Simulation summary

Al2 Cu2 S3 Se1 (C2)
functional: r²SCAN
conventional cell volume: 305.8 Å³
number of atoms in the cell: 16

Ca1 O3 Pb2 (Pnma)
functional: r²SCAN
conventional cell volume (24 atoms): 470.9 Å³

KSb5S8 (Pc)
functional: PBE0
conventional cell volume: 1562 Å³
number of atoms in the cell: 56
volume per atom: 27.90 Å³

Li2AlGaTe4 (Pc)
functional: GAM
conventional cell volume: 517.2 Å³
number of formula units Z: 2

Al2 C5 Li2 N10 Zn1 (C222_1)
functional: B3LYP
conventional cell volume: 824.0 Å³
number of atoms in the cell: 80

Ba1 O3 Po1 (Imma)
functional: r²SCAN
conventional cell volume (Z = 4): 339.2 Å³

TiGa3Si2 (P6/mmm)
functional: r²SCAN
conventional cell volume (Z = 2): 186.6 Å³

B4 Cu1 Li6 O10 (P1)
functional: r²SCAN+U
conventional cell volume (21 atoms): 194.0 Å³

Si2 Ti1 (P2_1/m)
functional: GGA-PBEsol
conventional cell volume (Z = 2): 83.43 Å³

Bi2SnO4 (P-1)
functional: r²SCAN+rVV10
conventional cell volume: 728.3 Å³
number of formula units Z: 6
volume per atom: 17.34 Å³

Cd5 Mg3 Si4 (P-43m)
functional: PET-OMAD-S (machine-learned potential)
conventional cell volume: 252.9 Å³
number of atoms in the cell: 12

B33 HfNi
functional: GGA-PBEsol
conventional cell volume: 125.8 Å³
number of atoms in the cell: 8